| Crystal | Space group | Theory | Result |
|---|---|---|---|
| tetragonal Sc2CoAuC | P4/mmm, #123 | r²SCAN | mean atoms-in-molecules (AIM) basin volume for Sc 10.4 Å³; mean atoms-in-molecules (AIM) basin volume for Co 14.5 Å³; mean atoms-in-molecules (AIM) basin volume for Au 28.5 Å³; mean atoms-in-molecules (AIM) basin volume for C 12.8 Å³ |
| NH4SnBr3 | P21 | r2SCAN+rVV10 | mean atoms-in-molecules (AIM) basin volume for N 15.3 Å³; mean atoms-in-molecules (AIM) basin volume for H 3.1 Å³; mean atoms-in-molecules (AIM) basin volume for Sn 23.8 Å³; mean atoms-in-molecules (AIM) basin volume for Br 39.6 Å³ |
| monoclinic Cs2Pb2Te3 | C2/c, #15 | r2SCAN+rVV10 | mean atoms-in-molecules (AIM) basin volume for Cs 40.5 Å³; mean atoms-in-molecules (AIM) basin volume for Pb 31.7 Å³; mean atoms-in-molecules (AIM) basin volume for Te 50.1 Å³ |
| tetragonal ScHfRu2 | P4/mmm, #123 | r²SCAN | mean atoms-in-molecules (AIM) basin volume for Sc 10.1 Å³; mean atoms-in-molecules (AIM) basin volume for Hf 12.8 Å³; mean atoms-in-molecules (AIM) basin volume for Ru 21.7 Å³ |
| monoclinic Na2ScPaS4 | P2/m, #10 | r²SCAN | mean atoms-in-molecules (AIM) basin volume for Na 9.1 Å³; mean atoms-in-molecules (AIM) basin volume for Sc 10.8 Å³; mean atoms-in-molecules (AIM) basin volume for Pa 20.5 Å³; mean atoms-in-molecules (AIM) basin volume for S 30.8 Å³ |
| orthorhombic CdBe2Se3 | Fdd2, #43 | r²SCAN | mean atoms-in-molecules (AIM) basin volume for Cd 20.4 Å³; mean atoms-in-molecules (AIM) basin volume for Be 2.5 Å³; mean atoms-in-molecules (AIM) basin volume for Se 32.5 Å³ |
| hexagonal CaPd2Cu3 | P6/mmm, #191 | r²SCAN | mean atoms-in-molecules (AIM) basin volume for Ca 13.2 Å³; mean atoms-in-molecules (AIM) basin volume for Pd 18.6 Å³; mean atoms-in-molecules (AIM) basin volume for Cu 15.0 Å³ |
| Ta7Nb2Rh2 | P-1 | r²SCAN | mean atoms-in-molecules (AIM) basin volume for Ta 16.7 Å³; mean atoms-in-molecules (AIM) basin volume for Nb 15.9 Å³; mean atoms-in-molecules (AIM) basin volume for Rh 19.8 Å³ |
| rhombohedral La7PCl12 | R-3, #148 | r2SCAN+rVV10 | mean atoms-in-molecules (AIM) basin volume for La 23.3 Å³; mean atoms-in-molecules (AIM) basin volume for P 29.9 Å³; mean atoms-in-molecules (AIM) basin volume for Cl 34.7 Å³ |
| hexagonal YAu4Sn | P6/mmm, #191 | r²SCAN | mean atoms-in-molecules (AIM) basin volume for Y 14.6 Å³; mean atoms-in-molecules (AIM) basin volume for Au 22.1 Å³; mean atoms-in-molecules (AIM) basin volume for Sn 21.2 Å³ |
| NiAuBi3 | P21/m | r2SCAN+rVV10 | mean atoms-in-molecules (AIM) basin volume for Ni 13.4 Å³; mean atoms-in-molecules (AIM) basin volume for Au 26.4 Å³; mean atoms-in-molecules (AIM) basin volume for Bi 27.4 Å³ |
| trigonal Ti4CAs2N | P-3m1, #164 | r²SCAN | mean atoms-in-molecules (AIM) basin volume for Ti 9.0 Å³; mean atoms-in-molecules (AIM) basin volume for C 13.8 Å³; mean atoms-in-molecules (AIM) basin volume for As 21.1 Å³; mean atoms-in-molecules (AIM) basin volume for N 12.3 Å³ |
| triclinic C10H24CuN4O14 | P-1, #2 | r2SCAN+rVV10 | mean atoms-in-molecules (AIM) basin volume for N 12.8 Å³; mean atoms-in-molecules (AIM) basin volume for H 3.5 Å³; mean atoms-in-molecules (AIM) basin volume for Cu 9.5 Å³; mean atoms-in-molecules (AIM) basin volume for C 6.1 Å³; mean atoms-in-molecules (AIM) basin volume for O 16.9 Å³ |
| Nb6Cu7 | R-3m | r²SCAN | mean atoms-in-molecules (AIM) basin volume for Nb 15.9 Å³; mean atoms-in-molecules (AIM) basin volume for Cu 13.2 Å³ |
| monoclinic C6H7Cl2N | P21/c, #14 | r2SCAN+rVV10 | mean atoms-in-molecules (AIM) basin volume for C 10.1 Å³; mean atoms-in-molecules (AIM) basin volume for H 5.3 Å³; mean atoms-in-molecules (AIM) basin volume for N 13.3 Å³; mean atoms-in-molecules (AIM) basin volume for Cl 32.7 Å³ |
| orthorhombic NbWCo | Fddd, #70 | r²SCAN | mean atoms-in-molecules (AIM) basin volume for Nb 14.1 Å³; mean atoms-in-molecules (AIM) basin volume for W 17.1 Å³; mean atoms-in-molecules (AIM) basin volume for Co 12.7 Å³ |
| monoclinic FrHgI3 | C2/m, #12 | r2SCAN+rVV10 | mean atoms-in-molecules (AIM) basin volume for Fr 46.2 Å³; mean atoms-in-molecules (AIM) basin volume for Hg 28.0 Å³; mean atoms-in-molecules (AIM) basin volume for I 51.0 Å³ |
| tetragonal La5Ir2AuIn2 | P4/mbm, #127 | r²SCAN | mean atoms-in-molecules (AIM) basin volume for La 24.0 Å³; mean atoms-in-molecules (AIM) basin volume for Ir 28.7 Å³; mean atoms-in-molecules (AIM) basin volume for Au 33.7 Å³; mean atoms-in-molecules (AIM) basin volume for In 36.8 Å³ |
| tetragonal TiVCrMn | P4mm, #99 | r²SCAN | mean atoms-in-molecules (AIM) basin volume for Ti 11.4 Å³; mean atoms-in-molecules (AIM) basin volume for V 11.9 Å³; mean atoms-in-molecules (AIM) basin volume for Cr 15.8 Å³; mean atoms-in-molecules (AIM) basin volume for Mn 16.5 Å³ |
| monoclinic VMnNi4 | C2/m, #12 | r²SCAN | mean atoms-in-molecules (AIM) basin volume for V 9.6 Å³; mean atoms-in-molecules (AIM) basin volume for Mn 10.5 Å³; mean atoms-in-molecules (AIM) basin volume for Ni 11.8 Å³ |
| monoclinic TbVO2(SeO3)2 | P21/m, #11 | r²SCAN | mean atoms-in-molecules (AIM) basin volume for Tb 13.3 Å³; mean atoms-in-molecules (AIM) basin volume for V 6.7 Å³; mean atoms-in-molecules (AIM) basin volume for Se 14.2 Å³; mean atoms-in-molecules (AIM) basin volume for O 13.5 Å³ |
| orthorhombic ScZnGaGe | Pmmm, #47 | r²SCAN | mean atoms-in-molecules (AIM) basin volume for Sc 11.1 Å³; mean atoms-in-molecules (AIM) basin volume for Zn 16.1 Å³; mean atoms-in-molecules (AIM) basin volume for Ga 18.5 Å³; mean atoms-in-molecules (AIM) basin volume for Ge 21.5 Å³ |
| La3Cu2 | P4/mbm | r²SCAN | mean atoms-in-molecules (AIM) basin volume for La 28.2 Å³; mean atoms-in-molecules (AIM) basin volume for Cu 24.9 Å³ |
| Sn4Sb3 | R-3m | r2SCAN+rVV10 | mean atoms-in-molecules (AIM) basin volume for Sn 26.7 Å³; mean atoms-in-molecules (AIM) basin volume for Sb 32.2 Å³ |